DFT results

Li(100) [Im-3m]/NiSb(10-10) [P63/mmc] junction | r2SCAN+rVV10 | work of separation W_sep: 1.91 J/m^2 | shortest interatomic distance across the interface: 2.50 Å | contact potential difference: -1.66 eV
TiMo2Se6 (P3m1), +1.8% shear strain between [1-100] and [11-20] | GFN1-xTB (tight binding) | D(E) averaged from about 0.2 eV below to about 0.2 eV above E_F: 0.523 states/eV per atom | E_strain: 0.796 meV/atom | σ_shear: 0.717 GPa